First-principles data

formula	space group	system	functional	result
LaMgBi3	Pbcm	-	r²SCAN+rVV10	energy of formation -0.59 eV/atom
Hf₂FeZn	P4/mmm, no. 123	-	r²SCAN	field gradient Vzz (Zn) 0.35 ×10²¹ V/m²; field gradient's asymmetry (Zn) 0.00; quadrupole coupling size (Zn) 1.05 MHz; highest NQR line (Zn) 0.314 MHz
Sc₂MgGa₉	P4/mmm, no. 123	-	r²SCAN	resistivity times mean free path along worst axis 10.6 ×10⁻¹⁶ Ω m²
AgInTe₂O₈	C2/m, no. 12	+1.5% isotropic strain within the (001) plane	r²SCAN+SOC	volume 16.2 Å³/atom
Ta₂Ni₄Zn₃	P3̄m1, no. 164	-	r²SCAN	resistivity times mean free path along worst axis 13.4 ×10⁻¹⁶ Ω m²
C2/c Ta2O5(100) on P63/mmc WS2(0001)	-	-	r²SCAN+rVV10	work of separation 0.383 J/m²; shortest distance across 2.96 Å; interface dipole 0.127 eV
K2ZnP4O12	Cc	-	r²SCAN	highest polar longitudinal frequency 1324 cm-1
CrAu₁₄Ge	Amm2, no. 38	-	r²SCAN	electrons per atom (filled shells, Ge 4p) 2.9; band centre from the Fermi level (filled shells, Ge 4p) -4.09 eV
Hg₂MnTi₂S₆	C2/m, no. 12	-	r²SCAN+rVV10	calculated band gap with spin-orbit coupling 0.00 eV
tetragonal BaMoO₄	-	Oᵢ center	r²SCAN with HSE06 band edges	zero phonon line (hole capture at charge -1) 3.21 eV; relaxation energy (hole capture at charge -1) 2.21 eV; emission peak if radiative (hole capture at charge -1) 1.00 eV; emission width at 300 K (hole capture at charge -1) 0.83 eV
BaSrCa₂P₂O	I4mm, no. 107	-1% [001] uniaxial strain	HSE	lowest optical phonon at the zone centre (negative if imaginary) 82.59 cm⁻¹
CoIrAl₂	Fm3̄m, no. 225	-	r²SCAN	absorption of a small sphere in water (400 to 700 nm) 18 μm²/μm³; absorption of a small sphere in water (700 to 1350 nm) 6.0 μm²/μm³
LiTi17Ta3C14O10	P-3m1	-	r²SCAN	density 5.86 g/cm³; cohesive energy 7.07 eV/atom; states at Fermi level 0.274 per eV per atom
SnTeSe₄	C2/m, no. 12	holes	HSE06+SOC	Seebeck coefficient at 300 K (doping 1e+18 per cm³) 482 μV/K; Seebeck coefficient at 300 K (doping 1e+19 per cm³) 288 μV/K; Seebeck coefficient at 300 K (doping 1e+20 per cm³) 134 μV/K; Seebeck coefficient at 300 K (doping 1e+21 per cm³) 47 μV/K
InSe₂	C2/m, no. 12	-	HSE06+SOC	undoped conductivity over relaxation time (600 K) 0.0012 ×10¹⁸ per Ω m s; undoped conductivity over relaxation time (900 K) 0.035 ×10¹⁸ per Ω m s
HoB₄	P4/mbm, no. 127	-	r²SCAN	energy of formation -0.67 eV/atom